First-principles data

When Sr(IO$_{3}$)$_{2}$ (strontium iodate) (space group P-3) is calculated with an optimally tuned hybrid with spin-orbit coupling, the theoretical band gap is 6.10 eV.

We ran DFT (PBE) on Fe$_{2}$O$_{3}$·2H$_{2}$O (space group C2) and found that its crystal density is 2.69 g cm⁻³, its ΔE vs. competing phases is 54 meV atom⁻¹ and its cohesive energy E$_{c}$ is 4.24 eV/atom.

When ordered Sc$_{0.5}$In$_{0.5}$N (space group R-3m) (+1.8% shear strain between [0001] and [1-100]) is calculated with PET-MAD-S 1.6 (machine-learned potential), the energy difference ΔE with respect to the unstrained lattice is 1.073 meV atom⁻¹ and the tangential stress is 1.613 GPa.

When a sheet of WSSe (space group P-3m1) (2 layers) is calculated with DFT-LDA, the surface ionisation energy is 4.81 eV.